Within r²SCAN, VMo₂Si₆ (0 0 1) (C222, No. 21) is found to have a work function of 4.23 eV. The (21-30) surface of Ca2RhAl3 (P63/mmc) was studied in r²SCAN, where its work function equals 3.31 eV. Within r2SCAN+rVV10, the (010) surface of NbSe5 (Cmcm) is found to have a work function of 4.44 eV. Within r²SCAN, the (001) surface of Ti2GeSi (Amm2) (ending in Ge over Ti) is found to have a work function of 4.59 eV. ZnVSF₅ (0 0 1) (P-1, No. 2) (half a layer of S termination above half a layer of S and Zn) was studied in r²SCAN, where its work function equals 5.46 eV. Within r²SCAN, La₃Ru₄Sn₁₃ (1 1 1) (Pm-3n, No. 223) (3 Sn termination above Sn and 3 Sn) is found to have a work function of 4.09 eV. Within r2SCAN+rVV10, the (001) surface of V10Mn (C2/m) (4.9 Å film) (remark: doubtful) is found to have a work function of 3.93 eV. ZrSnTe (1 0 0) (P4/nmm, No. 129) (half a layer of ZrSnTe termination above ZrSnTe) was studied in r²SCAN, where its work function equals 4.49 eV. Within vdW-DF, the (100) surface of LuCuAs2 (P4/nmm) (7.6 Å film) (remark: doubtful) is found to have a work function of 4.12 eV. Within PBEsol+SOC, the (100) surface of PrCu2Sn2 (P4/nmm) (4.4 Å film) is found to have a work function of 4.21 eV. Within r²SCAN, Ti₃Ru₆AlGe₂ (0 1 1) (Immm, No. 71) is found to have a work function of 3.66 eV. ZrCoP (0 1 3) (Pnma, No. 62) (spin-unpolarized) was studied in r2SCAN+rVV10, where its work function equals 3.86 eV. YCuSi (0001) (P6₃/mmc, No. 194) (CuSi termination above Y) was studied in r²SCAN, where its work function equals 5.07 eV. Within r2SCAN+D3(BJ), MgZrZn₂ (1 1 0) (Fm-3m, No. 225) (slab thickness = 20.7 Å) is found to have a work function of 4.38 eV. Within r²SCAN, Fe₅SiB₂ (1 0 2) (I4/mcm, No. 140) is found to have a work function of 4.67 eV. The (10-11) surface of Sc4Ni2IrCu (R-3m) (ending in Cu over Sc) was studied in r²SCAN, where its work function equals 3.53 eV. Within r²SCAN, Pd₅Ge (0 2 3) (C2/m, No. 12) (PdGe termination above 8 Pd) is found to have a work function of 4.99 eV. The (100) surface of Heusler Co2MnSb (Fm-3m) (ending in half a plane of MnSb over 2 Co) was studied in r²SCAN, where its work function equals 4.12 eV. Pd₂Se (0 1 0) (C2/c, No. 15) (Se termination above 2 Pd) was studied in r²SCAN, where its work function equals 5.46 eV. Within HSE06, a (110) film of Ta8Rh (about 14 Å thick, with Mo for the outermost Ta) is found to have a work function of 4.66 eV. Fe₃AlC (01-12) (R-3m, No. 166) was studied in r²SCAN, where its work function equals 4.36 eV. Ca₅Hg₃ (1 0 2) (I4/mcm, No. 140) was studied in r²SCAN, where its work function equals 2.96 eV. Within r²SCAN, the (010) surface of Li2Cu3 (P-1) is found to have a work function of 2.97 eV. The (100) surface of Ta2NbGa2 (P4/mbm) (6.8 Å film) was studied in WC, where its work function equals 4.10 eV. Within r²SCAN, the (001) surface of Fe8N (I4/mmm) (ending in Fe4N over Fe) is found to have a work function of 4.10 eV. InSn (1 1 0) (I4₁/amd, No. 141) (slab thickness = 6.9 Å) was studied in BEEF-vdW, where its work function equals 4.18 eV. V₃WRu₂ (0 1 0) (Cmmm, No. 65) (slab thickness = 19.1 Å) was studied in r²SCAN, where its work function equals 4.79 eV. Within r²SCAN, SrIrTeO₆ (10-10) (P312, No. 149) (Te termination above 2 O) is found to have a work function of 4.93 eV. Within r²SCAN, the (10-11) surface of Zr3C (R-3m) (ending in Zr over C) is found to have a work function of 3.14 eV. Within r²SCAN, Cu₂Zn (01-12) (P-3m1, No. 164) is found to have a work function of 4.54 eV. La₂NiRhGe₄ (0 1 1) (Amm2, No. 38) (La termination above Ge and Rh) was studied in r²SCAN, where its work function equals 3.02 eV. The (100) surface of YbNi2P2 (I4/mmm) (7.7 Å film) was studied in r²SCAN, where its work function equals 3.95 eV.